First-principles data

PdRhTe (Pnma); r2SCAN; states at the Fermi level 0.53 per eV per atom
Ca$_{4}$In$_{5}$Sn$_{2}$ (P2/m); r2SCAN; states at the Fermi level 0.50 per eV per atom
Ca$_{2}$Ni$_{2}$Si (Fdd2); r2SCAN; states at the Fermi level 0.38 per eV per atom
BaP$_{2}$Pd (Amm2); r2SCAN+rVV10; states at the Fermi level 0.50 per eV per atom